CuF2 [Pna21] / r2SCAN+rVV10 / unit cell volume: 133.7 Å³ / number of atoms in the cell: 12